DFT results

Compound; Symmetry; System; Theory; Remark; Result; experiment
GaCuLu; No. 194; -; BEEF-vdW; -; volume 18.6 Å3/atom; -
TiHfO₄; No. 113; -; HSE; -; calculated smallest direct gap 4.081 eV; -
Bi₃Y₇O₁₀Cl₁₀; No. 6; -; r²SCAN; -; "shear elastic modulus 29 GPa; modulus of elasticity 72 GPa"; -
Fe₃CrTe₄; No. 215; -3% (001) biaxial strain; GGA-PBEsol; -; volume 21.7 Å3/atom; -
Nb₅Ta₄Ti₂; No. 2; -; r²SCAN; -; "plasma frequency 4.90 eV; rms Fermi velocity ⟨v_F²⟩^(1/2) 3.47 ×10⁵ m/s; interconnect figure of merit ρλ 7.84 ×10⁻¹⁶ Ω m²; minimum plasma energy ħω_p 4.63 eV; largest intraband plasma frequency 5.31 eV; product of bulk resistivity and mean free path (ρ0λ) along the optimal axis 6.72 ×10⁻¹⁶ Ω m²"; -
MgScInS4; Imma; -; r²SCAN; -; "distance to the convex hull 9 meV per atom; crystal binding energy relative to isolated atoms 4.40 eV/atom; mass density 3.39 g/cc"; -
In₅CuSe₄S₄; No. 111; for T = 600 K; r2SCAN+rVV10; -; "phonon frequency at 50% of cumulative κ_lat (grain size 100 nm) 37 cm-1; phonon frequency at 90% of cumulative κ_lat (grain size 100 nm) 73 cm-1"; -
InBi₂AgS₅; No. 36; Bi-on-Ag antisite (Bi_Ag), under the most favorable growth conditions for the defect; r2SCAN with HSE06 band edges; -; ΔEf(q = -4) with the Fermi energy at the VBM 7.91 eV; -
NiRhLaSi₂; No. 129; (100) surface, 6.1-Å-thick slab; TASK; -; electron work function 3.48 eV; -
Fe₂SeS₂; No. 59; -; r2SCAN+rVV10; -; calculated direct gap Eg^dir 0.74 eV; -
CdFr₂Se₂; No. 72; -; r2SCAN+rVV10; -; "distance to the convex hull 0.0 meV per atom; mass density 6.05 g/cc; ΔHf (incl. SOC) -1.175 eV/atom"; -
GaPt₉Sc₂; No. 123; -; HSE; -; wavenumber of the lowest-lying optical phonon at the Brillouin zone centre (negative if imaginary) 59.66 cm-1; -
WAlGe; F222; -; r²SCAN; -; ρλ figure of merit along the worst transport axis 19.9 ×10⁻¹⁶ Ω m²; -
NaErO2; C2/c; Mg on Na's site, site 4e at 0 0.82 0.25; r2SCAN with HSE06 band edges; further charges may be stable; emission linewidth at room temperature for hole capture by the 0 charge state 0.58 eV; -
ZnBaGeSe₄; No. 40; -; r²SCAN; -; formation enthalpy -1.12 eV/atom; -
Co₂La₂Mg; No. 71; (010) surface, 11.4-Å-thick slab; rMS-RPBEl; -; N(E) within ~0.2 eV of EF 0.827 states/eV per atom; -
Sn₅Na₂Br₁₂; No. 12; -; r2SCAN+rVV10; -; "distance to the convex hull 68 meV per atom; crystal binding energy relative to isolated atoms 2.94 eV/atom; mass density 4.16 g/cc; ΔHf (incl. SOC) -0.959 eV/atom"; -
genthelvite (Be₃Zn₄Si₃O₁₂S); -; for T = 600 K; r²SCAN; -; "κL 8.6 W m⁻¹ K⁻¹; kL (no isotope scattering) 8.6 W m⁻¹ K⁻¹; lattice contribution to the thermal conductivity with 100 nm grains 4.4 W m⁻¹ K⁻¹; lattice component of thermal diffusivity 2.8 mm²/s; constant-volume heat capacity 3.11 MJ/(m³ K); heat-capacity-weighted phonon–phonon linewidth in per cent of frequency 2.5"; -
VFeBiO₅; No. 2; -; r2SCAN+U; -; "electron effective mass at 18° from [101] 2.8 m_e; electron effective mass at 9° from [111̄] 4.8 m_e; electron effective mass at 17° from [011] 12 m_e"; -
Cd₀.₄₈₆Mg₀.₅₁₄Se; No. 216; statistically disordered mixed crystal; HSE; -; "bandgap calculated with spin–orbit coupling (SOC) 2.38 eV; calculated Eg bowing factor 0.49 eV"; -
Co₅Ba₅O₁₃Cl; No. 12; -; HSE; -; "largest absolute integrated magnetization in any Co atomic sphere 3.01 μB; largest absolute integrated magnetization in any O atomic sphere 0.34 μB"; Co5Ba5O13Cl (10H, P63/mmc): ordered moment 0.38 μB (for Co, central octahedral Co3+ site of triplet, approximate)
NbMnLaSrO₆; No. 7; -; r2SCAN+U and HSE06; -; "elastic constant C11 242 GPa; elastic constant C12 106 GPa; elastic constant C13 113 GPa; elastic constant C22 210 GPa; elastic constant C23 106 GPa; elastic constant C33 225 GPa"; -
TlPt₅As; No. 123; -; r²SCAN; -; "shear elastic modulus 53.3 GPa; modulus of elasticity 147 GPa; ν 0.38; mass density 17.8 g/cc; modulus of hydrostatic compression 201 GPa; universal anisotropy index (5G_V/GR + KV/KR − 6) 0.71"; -
CaZn(CO3)2; R-3; holes; r2SCAN + spin-orbit coupling; -; "Seebeck coefficient at room temperature and a carrier concentration of 1e+18 cm⁻³ 738 μV K⁻¹; Seebeck coefficient at room temperature and a carrier concentration of 1e+19 cm⁻³ 540 μV K⁻¹; Seebeck coefficient at room temperature and a carrier concentration of 1e+20 cm⁻³ 344 μV K⁻¹; Seebeck coefficient at room temperature and a carrier concentration of 1e+21 cm⁻³ 159 μV K⁻¹"; -
TiTlCsO₃; No. 63; -; r²SCAN; -; "Cs-site Vzz -4.12 ×10²¹ V/m²; EFG asymmetry parameter η at the Cs site 0.39; absolute value of eQV_zz/h at the cesium nucleus 0.342 MHz; maximum cesium nuclear quadrupole resonance (NQR) frequency 0.072 MHz; Tl-site Vzz -10.2 ×10²¹ V/m²; EFG asymmetry parameter η at the Tl site 0.82"; -
Pr₂(HPO₃)₃·H₂O; No. 14; Zr substituting for Pr (Zr_Pr), 4e site (0.09, 0.21, 0.46); r2SCAN with HSE06 band edges; -; "ZPL (h⁺ capture at q = 0) 5.07 eV; Franck-Condon shift dFC for capture of a hole by a center of charge 0 1.24 eV; average phonon energy for hole capture in charge state 0 77 meV; classical barrier for nonradiative hole capture in charge state 0 2.94 eV; vertical emission energy for radiative hole capture by the 0 state 3.83 eV; emission linewidth at room temperature for hole capture by the 0 charge state 0.77 eV"; -
Bi₄Au₃Y₃; No. 220; C substituting for Bi (C_Bi); r2SCAN+rVV10 with HSE06 band edges; -; "ε(0/1+) − Ev 0.21 eV; Ec − ε(0/1+) 0.53 eV; ε(1-/0) − Ev 0.28 eV; Ec − ε(1-/0) 0.47 eV"; -
Y₂BaSe₃; No. 164; P3̄m1 atomic arrangement; HSE; -; calculated energy gap 0.00 eV; -
Na₃B₇O₁₂; No. 2; -; r²SCAN; -; "distance to the convex hull 0.0 meV per atom; crystal binding energy relative to isolated atoms 6.21 eV/atom; mass density 2.40 g/cc"; (Na2O)0.30(B2O3)0.70 (alloy, amorphous): density 2.34 g/cm³ (annealed glass, batch composition, Archimedes in kerosene)
ThMgZn; P-62m; -; r²SCAN; -; "Mg–Zn nearest-neighbor distance 2.86 Å; Th–Zn nearest-neighbor distance 3.12 Å"; -
Fe₂Zr₃Hf₂; No. 12; -; r²SCAN; -; "Hf 5d orbital occupancy per atom 3.0; barycentre of the filled part of the Hf 5d band referenced to the Fermi energy -1.67 eV; Zr 4d orbital occupancy per atom 3.1; barycentre of the filled part of the Zr 4d band referenced to the Fermi energy -1.83 eV; Fe 3d orbital occupancy per atom 6.9; barycentre of the filled part of the Fe 3d band referenced to the Fermi energy -1.89 eV"; -
Cu₃CoCd₄; No. 123; -; HSE; doubtful: it includes the strain energy of another functional's geometry; formation enthalpy 0.01 eV/atom; -